Calculated properties

holmium erbium silver selenide HoErAg₂Se₄ (Cmm2, #35)
functional: DFT-r2SCAN
conventional cell volume (16 atoms): 384.8 Å³

BaAg2GeSeS3 (Cm)
functional: r²SCAN+rVV10
conventional cell volume: 383.4 Å³
number of atoms in the cell: 16